Computed values

formula; symmetry; case; functional; result
Nb2Se; C2/m; at 300 K; r2SCAN meta-GGA; "third-order force as a percentage of the second-order force for classical thermal displacements 16; 4ph percentage of the scattering rate of heat-carrying modes 5; off-diagonal contribution to lattice thermal conductivity in percent 2"
SrGeF; R-3m; at 300 K; r2SCAN meta-GGA; "third-order force as a percentage of the second-order force for classical thermal displacements 19; 4ph percentage of the scattering rate of heat-carrying modes 6; off-diagonal contribution to lattice thermal conductivity in percent 3"
YAsTe; Pnma; at 300 K; r2SCAN+rVV10; "third-order force as a percentage of the second-order force for classical thermal displacements 16; 4ph percentage of the scattering rate of heat-carrying modes 5; off-diagonal contribution to lattice thermal conductivity in percent 2"
M'-EuTaO4; -; at 600 K; r2SCAN meta-GGA; "third-order force as a percentage of the second-order force for classical thermal displacements 21; 4ph percentage of the scattering rate of heat-carrying modes 8; off-diagonal contribution to lattice thermal conductivity in percent 12"
BaCuFeF7; Cc; at 300 K; r2SCAN+U; "third-order force as a percentage of the second-order force for classical thermal displacements 20; 4ph percentage of the scattering rate of heat-carrying modes 11; off-diagonal contribution to lattice thermal conductivity in percent 35"
DyBi2O4I; P4/mmm; at 300 K; r2SCAN meta-GGA; "third-order force as a percentage of the second-order force for classical thermal displacements 15; 4ph percentage of the scattering rate of heat-carrying modes 12; off-diagonal contribution to lattice thermal conductivity in percent 4"
CoTiF6; R-3; at 300 K; r2SCAN+U; "third-order force as a percentage of the second-order force for classical thermal displacements 20; 4ph percentage of the scattering rate of heat-carrying modes 18; off-diagonal contribution to lattice thermal conductivity in percent 9"
ω-Zr; -; at 600 K; r2SCAN meta-GGA; "third-order force as a percentage of the second-order force for classical thermal displacements 18; 4ph percentage of the scattering rate of heat-carrying modes 15; off-diagonal contribution to lattice thermal conductivity in percent 2"
PtP2O6; Pmna; at 600 K; r2SCAN meta-GGA; "third-order force as a percentage of the second-order force for classical thermal displacements 18; 4ph percentage of the scattering rate of heat-carrying modes 24; off-diagonal contribution to lattice thermal conductivity in percent 4"
NaDyPd6O8; Pm-3; at 300 K; r2SCAN meta-GGA; "third-order force as a percentage of the second-order force for classical thermal displacements 16; 4ph percentage of the scattering rate of heat-carrying modes 11; off-diagonal contribution to lattice thermal conductivity in percent 3"
Eu3GaO6; Cmc2_1; at 600 K; r2SCAN meta-GGA; "third-order force as a percentage of the second-order force for classical thermal displacements 25; 4ph percentage of the scattering rate of heat-carrying modes 8; off-diagonal contribution to lattice thermal conductivity in percent 16"
AgScP2O7; P2_1/c; at 300 K; r2SCAN meta-GGA; "third-order force as a percentage of the second-order force for classical thermal displacements 14; off-diagonal contribution to lattice thermal conductivity in percent 53"
MnCr2SnO6; R3; at 600 K; r2SCAN+U; "third-order force as a percentage of the second-order force for classical thermal displacements 20; 4ph percentage of the scattering rate of heat-carrying modes 7; off-diagonal contribution to lattice thermal conductivity in percent 6"
Sr2MnAs2; Ibam; at 600 K; r2SCAN+rVV10; "third-order force as a percentage of the second-order force for classical thermal displacements 26; 4ph percentage of the scattering rate of heat-carrying modes 13; off-diagonal contribution to lattice thermal conductivity in percent 14"
BaC4O4; I4/mcm; at 600 K; r2SCAN meta-GGA; third-order force as a percentage of the second-order force for classical thermal displacements 18
NiScGaO4; Imma; at 300 K; r2SCAN+U; "third-order force as a percentage of the second-order force for classical thermal displacements 17; 4ph percentage of the scattering rate of heat-carrying modes 4; off-diagonal contribution to lattice thermal conductivity in percent 2"
zincblende CoO; -; at 300 K; r2SCAN+U; "third-order force as a percentage of the second-order force for classical thermal displacements 22; 4ph percentage of the scattering rate of heat-carrying modes 19; off-diagonal contribution to lattice thermal conductivity in percent 1"
FeGa2(PO4)3; C2; at 300 K; r2SCAN+U; third-order force as a percentage of the second-order force for classical thermal displacements 14
Zr2FeNiSb2; I-42d; at 600 K; r2SCAN meta-GGA; "third-order force as a percentage of the second-order force for classical thermal displacements 17; 4ph percentage of the scattering rate of heat-carrying modes 7; off-diagonal contribution to lattice thermal conductivity in percent 6"
BaVO2(AsO4); P21/c; at 600 K; r2SCAN meta-GGA; "third-order force as a percentage of the second-order force for classical thermal displacements 22; 4ph percentage of the scattering rate of heat-carrying modes 24; off-diagonal contribution to lattice thermal conductivity in percent 46"
MnIn2AlS6; C2/c; at 300 K; r2SCAN meta-GGA; "third-order force as a percentage of the second-order force for classical thermal displacements 19; 4ph percentage of the scattering rate of heat-carrying modes 16; off-diagonal contribution to lattice thermal conductivity in percent 14"
NaLuP2S6; P-1; at 300 K; r2SCAN meta-GGA; "third-order force as a percentage of the second-order force for classical thermal displacements 16; 4ph percentage of the scattering rate of heat-carrying modes 17; off-diagonal contribution to lattice thermal conductivity in percent 27"
Pd2CrO6; P-1; at 600 K; r2SCAN+rVV10; "third-order force as a percentage of the second-order force for classical thermal displacements 21; 4ph percentage of the scattering rate of heat-carrying modes 15; off-diagonal contribution to lattice thermal conductivity in percent 5"
K2NiF4-type Ca2SiO4; I4/mmm; at 300 K; r2SCAN meta-GGA; "third-order force as a percentage of the second-order force for classical thermal displacements 12; 4ph percentage of the scattering rate of heat-carrying modes 7; off-diagonal contribution to lattice thermal conductivity in percent 3"